Calculated properties

Compound, Symmetry, Theory, Interchain binding energy [meV/Å], ΔE (isolated chain − lowest-energy solid) [meV/Å]
Be2PdBr4Cl2, "C2/m, no. 12", optB86b-vdW, 131, 151